| compound | space group | functional | spin-only saturation magnetization μ₀M_s [T] |
|---|---|---|---|
| NbVMnNi9 | R3m | r2SCAN+SOC | 0.44 |